First-principles data

[Ziman's formula (on r²SCAN's electron-phonon coupling, with PBEsol's spin-orbit correction)] Hf2AlSi2 in Immm: r2SCAN phonon-limited temperature coefficient of resistivity α at 300 K with any correction for spin-orbit coupling = 0.381 % per K
[Ziman's formula (on r²SCAN's electron-phonon coupling, with PBEsol's spin-orbit correction)] BaInSn in P3m1, spin-orbit: if heavy: r2SCAN phonon-limited temperature coefficient of resistivity α at 300 K with any correction for spin-orbit coupling = 0.338 % per K
[Ziman's formula (on r²SCAN's electron-phonon coupling, with PBEsol's spin-orbit correction)] Th2BiTe in P4/mmm, spin-orbit: if heavy: r2SCAN phonon-limited temperature coefficient of resistivity α at 300 K with any correction for spin-orbit coupling = 0.341 % per K